According to r2SCAN, calcium rhodium zinc silicide (CaRhZnSi2) (I-4m2, tetragonal) has a states at the Fermi level of 0.50 per eV per atom.

According to r2SCAN, intermetallic Y2ZrPt2 (P4/mbm, tetragonal) has a colour CIELAB (L*) of 78, a colour CIELAB (a*) of -1, a colour CIELAB (b*) of 5 and a colour CIELAB (C*) of 5.

At the r2SCAN level, strontium calcium germanide (Sr3CaGe2) (Ibam, orthorhombic) shows a mean Bader basin volume (Sr) of 24.7 Å³, a mean Bader basin volume (Ca) of 16.0 Å³ and a mean Bader basin volume (Ge) of 57.5 Å³.

At the r²SCAN+U level, copper iron vanadium oxide (CuFeV4O12) (C2, monoclinic) shows an elastic constant (C44) of 27.3 GPa, an elastic constant (C55) of 32.2 GPa, an elastic constant (C66) of 37.1 GPa, an elastic constant (C15) of 0.7 GPa, an elastic constant (C25) of -3.7 GPa and an elastic constant (C35) of -4.2 GPa.

According to HSE06, AgNO2 (Imm2) has a calculated band gap of 2.7 eV.

At the r²SCAN+U level, AgCuF3 (P4/mmm) shows a nearest neighbours (Cu–F) of 1.90 Å and a nearest neighbours (Ag–F) of 2.69 Å.

According to r²SCAN + spin-orbit coupling, gold indium sulfide (AuInS) (P21/c, monoclinic) (remark: The undoped crystal's own electrons and holes change the coefficient by 10 μV/K or more up to 10¹⁸ per cm³ at 900 K, and the second set's often at heavier doping and lower temperature too. Those values hang on the gap, and on giving electrons and holes the same relaxation time. r2SCAN usually makes a gap too narrow. HSE06 gives these bands a gap of 1.37 eV) has a undoped conductivity over relaxation time (best conducting, 600 K) of 0.00028 ×10¹⁸ per Ω m s, a undoped conductivity over relaxation time (best conducting, 900 K) of 0.021 ×10¹⁸ per Ω m s, a undoped conductivity over relaxation time (second, 600 K) of 0.00018 ×10¹⁸ per Ω m s, a undoped conductivity over relaxation time (second, 900 K) of 0.015 ×10¹⁸ per Ω m s, a undoped conductivity over relaxation time (third, 600 K) of 0.00017 ×10¹⁸ per Ω m s and a undoped conductivity over relaxation time (third, 900 K) of 0.012 ×10¹⁸ per Ω m s.

At the r²SCAN+rVV10 level, C5H4IN2O2Rh (P21/c, monoclinic) shows a nearest neighbours (N–H) of 1.02 Å, a nearest neighbours (C–H) of 1.08 Å, a nearest neighbours (C–O) of 1.15 Å, a nearest neighbours (C–N) of 1.34 Å, a nearest neighbours (Rh–C) of 1.83 Å and a nearest neighbours (H–I) of 2.68 Å.

At the r2SCAN level, manganese gallium tin carbide (Mn4GaSnC2) (P-6m2, hexagonal) shows a nearest neighbours (Mn–C) of 2.00 Å, a nearest neighbours (Mn–Ga) of 2.67 Å and a nearest neighbours (Mn–Sn) of 2.91 Å.

At the r²SCAN+rVV10 level, cesium potassium lithium selenide (CsKLi2Se2) (P4mm, tetragonal) shows an electron mass (in the ab plane) of 0.35 m_e and an electron mass (along c) of 0.29 m_e.

At the r2SCAN level, intermetallic LaNiIr2Al4 (R-3m, rhombohedral) shows a plasma frequency of 4.13 eV, a rms Fermi velocity of 5.35 ×10⁵ m/s, a resistivity times mean free path of 17.8 ×10⁻¹⁶ Ω m², a lowest plasma frequency of 2.48 eV, a highest plasma frequency of 4.75 eV and a resistivity times mean free path along best axis of 14.4 ×10⁻¹⁶ Ω m².

According to r2SCAN, intermetallic PtNi3 (10-10) (R-3m, rhombohedral) (slab thickness = 5.3 Å) has a mean distance to the nearest neighbour of 2.439 Å, a distance between the film's outermost nuclei of 4.667 Å and a shortest distance between two atoms of 2.379 Å.